First-principles data

MACE-MPA-0 (machine-learned potential) run on ScY2AlO6 in P-6m2 finished: cell volume V = 129.8 Å³, number of formula units Z = 1